Simulation summary

## Fe2V3O8 (Cmc21)
r²SCAN+U results
Fe 3d orbital occupancy per atom: 5.7
band center ε_3d − E_VBM of occupied Fe states: -7.02 eV
V 3d orbital occupancy per atom: 3.1
band center ε_3d − E_VBM of occupied V states: -3.10 eV
O 2p orbital occupancy per atom: 5.0
band center ε_2p − E_VBM of occupied O states: -4.57 eV